First-principles data

[PET-OMat-S (machine-learned potential)] AsIn2Sb [Ima2]: energy relative to the R3m ordering = -1.893 meV/atom